First-principles data

Mn3RhN antiperovskite, (111) surface plane, top layer a half layer of N, then Mn3Rh by r2SCAN → outer atoms move out from slab middle (N) -0.16 Å